First-principles data

Calculations on Sc6IrSe2 (P-62m) with DFT (r2SCAN) yield a calculated bandgap of 0.00 eV.

With r2SCAN+rVV10 shifted to the HSE06 gap, we obtain for C₁₂H₁₅NO₈S (P2₁) a long-wavelength refractive index of 1.58, an optical dielectric constant of 2.50, a real part of the complex refractive index at 589 nm of 1.59, a double refraction at long wavelengths of 0.066, a birefringence at 589 nm of 0.071 and an Abbe value of 68.

Calculations on a pair made of a Zr atom occupying a Si lattice site and an interstitial K atom in quartz (SiO₂) (P3₂21) with hybrid DFT (HSE06) yield a magnetic moment (q = +1) of 0 μ_B.

With DFT-PBEsol, we obtain for MnCu₄S₅ (I-4) (+2% biaxial strain in the (001) plane) a lattice parameter a of 8.279 Å, a c lattice constant of 4.994 Å, a mass density of 4.555 g/cm3, an average nearest-neighbor distance of 2.179 Å, a distance from sulfur to the closest atom in its first coordination shell of 2.132 Å and a maximum distance from S to its first-shell neighbors of 2.272 Å.

Calculations on Sc₅Rh₂PdIn₂ (P4/mbm) with DFT (r2SCAN) yield a real relative permittivity (n² − k²) at 633 nm of -0.66 and an imaginary dielectric function ε_2(633 nm) of 20.

With GFN1-xTB (tight binding), we obtain for WMo2S2Se4 (Cm) (remark: without LO-TO splitting) a highest-frequency Γ mode without LO–TO splitting of 379 cm⁻¹.

With DFT (r2SCAN), we obtain for KCuTe₂Se₂ (P2₁2₁2₁) a volume per atom of 29.8 Å³ per atom.

Calculations on Mg2Pd4Al3 (C2/m) with DFT (r2SCAN) yield a main component V_zz of the EFG tensor at Mg of 1.06 ×10²¹ V/m², an asymmetry parameter η of the Mg EFG tensor of 0.00, an unsigned quadrupole coupling constant (QCC) of Mg of 5.09 MHz and a highest NQR transition frequency for Mg of 1.53 MHz.

Calculations on the Y₃Ge₅/ZnO(0001) interface with r2SCAN with HSE06 band edges (remark: this method failed its lab check) yield an E_c − E_F at the interface of -0.34 eV and an E_F − E_v at the interface of 2.84 eV.

With r2SCAN + SOC, we obtain for n-type carriers in NaYGeO₄ (Pnma) a peak thermoelectric power factor per relaxation time at 300 K of 2.8 ×10¹⁰ W/(m K² s), a peak thermoelectric power factor per relaxation time at 600 K of 7.8 ×10¹⁰ W/(m K² s) and a peak thermoelectric power factor per relaxation time at 900 K of 14 ×10¹⁰ W/(m K² s).

Calculations on an interstitial Li atom in Na₂PtH₆ (Fm-3m) with r2SCAN with HSE06 band edges yield a zero-phonon energy for hole capture at a centre of charge 0 of 4.39 eV, a reorganisation energy λ for hole capture by a centre of charge 0 of 0.48 eV, an average phonon energy for hole capture in charge state 0 of 152 meV, a lower bound on the Huang–Rhys factor S for hole capture in charge state 0 of 3.2, a classical barrier for nonradiative hole capture in charge state 0 of 7.92 eV and an emission peak energy for radiative hole capture in charge state 0 of 3.91 eV.

Calculations on CsNiPdF₆ (C2) with r2SCAN+U yield an average electron effective mass of 28.00 m₀.

With r2SCAN+U, we obtain for MnOF (C2/m) a magnetic moment of 0.00 Bohr magnetons per atom.

With r2SCAN+rVV10, we obtain for InSiS3 (C2/m) a mean Bader basin volume V_Bader of In of 18.3 Å3, a mean Bader basin volume V_Bader of Si of 6.2 Å3 and a mean Bader basin volume V_Bader of S of 28.3 Å3.

With rVV10, we obtain for PdTe₂Br₆ (P-1) a B_0 of 15 GPa.

With DFT (r2SCAN), we obtain for YRhSi (Pnma) an energy below which phonons contribute half of the electrical resistivity at 77 K of 14 meV.